Computed values

crystal, method, least direct gap by evGW0 [eV]
zircon-type O₄SiZr, evGW0 from r2SCAN, 7.95